Computed values

Q: What does r2SCAN+rVV10 give for LaCoSb2 (P4/nmm)?
A: The incompressibility is 74 GPa.

Q: What does r2SCAN+rVV10 give for CuCrP2S6 (P2_1/c)?
A: The incompressibility is 38 GPa.